First-principles data

We ran r2SCAN meta-GGA on Ga4AlPSb4 (space group R3m) and found that its cell volume V (hexagonal axes) is 816.7 Å³ and its number of formula units Z is 3.